compound & space group & method & electronic heat capacity coefficient [mJ/(mol K²)] \\
\hline
Y$_{3}$TiN$_{4}$ & Cmmm & PBEsol+DMFT & 3.920 \\